rhombohedral In2O3 [R-3], applied [11-20]–[1-100] shear of +1.5% by HSE06 => calculated bandgap 2.73 eV [measured: unstrained In2O3 (Ia-3): band gap = 2.7 eV]
monoclinic Nb8AuSe20 [C2/m] by r²SCAN+rVV10 => N(E_F) including spin-orbit coupling 0.32 per eV per atom
triclinic C13H9N3O6S4 [P-1] by r²SCAN+rVV10 => per-atom electron population of the occupied N(2p) states 1.8, centre of gravity of the occupied N 2p states with respect to the top of the valence band -9.68 eV, per-atom electron population of the occupied S(3p) states 3.8, centre of gravity of the occupied S 3p states with respect to the top of the valence band -5.01 eV
amorphous 38.9Ta2O5–40.3SiO2–20.8HfO2 (mol%) by r²SCAN (remark: a learned potential made the glass) => ε(0) 11.624
Pt6Si5 (001) [P21/m] deposited on BaBiO3 (001) [C2/m] by r²SCAN+rVV10 (remark: this method failed a lab check: work of separation) => work of interfacial separation 2.66 J/m^2
tetragonal SnZn2GeAs4 [I-4] by r²SCAN => C16 -0.4 GPa
In0.1875Al0.8125As/In0.625Ga0.375P heterojunction, (110) orientation, at the in-plane lattice constant of GaAs by HSE06 with spin–orbit coupling => conduction-band edge of In0.625Ga0.375P above that of In0.1875Al0.8125As -0.082 eV, valence-band edge of In0.1875Al0.8125As above that of In0.625Ga0.375P 0.063 eV, calculated band gap E_g of In0.1875Al0.8125As 1.779 eV, calculated band gap E_g of In0.625Ga0.375P 1.761 eV
HgMn2SnCl8 [P2/m] by HSE06 => calculated direct band gap 2.88 eV, calculated E_g (with SOC) 2.49 eV
tetragonal In10CuAgS16 [P-4m2] by HSE06 => calculated bandgap 0.91 eV
monoclinic HgAg2GeSeS3 [Cm], mobile electrons by r²SCAN with spin–orbit coupling (remark: The undoped crystal's own electrons and holes change the coefficient by 10 μV/K or more up to 10¹⁸ per cm³ at 600 K and up to 10¹⁹ at 900 K, and the second set's often at heavier doping and lower temperature too. Those values hang on the gap, and on giving electrons and holes the same relaxation time. r2SCAN usually makes a gap too narrow. HSE06 gives these bands a gap of 1.04 eV) => highest power factor normalised by the relaxation time at 300 K 1.2 ×10¹⁰ W/(m K² s), highest power factor normalised by the relaxation time at 600 K 3.4 ×10¹⁰ W/(m K² s), highest power factor normalised by the relaxation time at 900 K 7.5 ×10¹⁰ W/(m K² s)
Mn5NiSn2N2 [I4/mmm] by SevenNet-l3i5 (machine-learned potential) => atomic volume 11.9 Å3/atom
monoclinic In2MnF8 [C2/m] by r²SCAN+U => formation enthalpy -2.83 eV/atom
Zr4MoCu3 [P4/mmm] by r²SCAN => D(E_F) 0.67 per eV per atom
monoclinic PtGeSe4 [C2/m], mobile holes (h⁺) by r²SCAN with spin–orbit coupling (remark: The undoped crystal's own electrons and holes change the coefficient by 10 μV/K or more up to 10¹⁸ per cm³ at 600 K and up to 10¹⁹ at 900 K, and the second set's often at heavier doping and lower temperature too. Those values hang on the gap, and on giving electrons and holes the same relaxation time. r2SCAN usually makes a gap too narrow. HSE06 gives these bands a gap of 0.94 eV) => absolute Seebeck coefficient S(T = 900 K) at doping level N = 1e+18 cm⁻³ 145 μV/K, absolute Seebeck coefficient S(T = 900 K) at doping level N = 1e+19 cm⁻³ 339 μV/K, absolute Seebeck coefficient S(T = 900 K) at doping level N = 1e+20 cm⁻³ 225 μV/K, absolute Seebeck coefficient S(T = 900 K) at doping level N = 1e+21 cm⁻³ 91 μV/K
YGa2 [P6/mmm] by r²SCAN => electric field gradient V_zz at Y 1.47 ×10²¹ V/m², asymmetry parameter of the electric field gradient at Y 0.00, electric field gradient V_zz at Ga 0.72 ×10²¹ V/m², asymmetry parameter of the electric field gradient at Ga 0.00, unsigned quadrupole coupling constant (QCC) of Ga 2.97 MHz, highest zero-field quadrupole resonance frequency of the Ga nuclei 1.49 MHz
AlN, Au hopping between interstitial positions, charge state -1 by r²SCAN => migration barrier within the (0 0 1) plane 0.47 eV, upper limit of the migration energy for three-dimensional diffusion 1.94 eV